Calculated properties

[HSE06 hybrid DFT] Ta3Co2Mo4 [#164] (remark: another spin order may be lower): total spin moment per formula unit = 4.61 μB
[revPBE] VTa2NbO8 [#65] (remark: another spin order may be lower): net magnetic moment = 3.27 μB per formula unit
[r²SCAN+rVV10] InN [#223]: total spin moment per formula unit = 0.00 μB
[r²SCAN+U] Ba2ScMoO6 [I4/mmm]: net moment = 0.00 μB per formula unit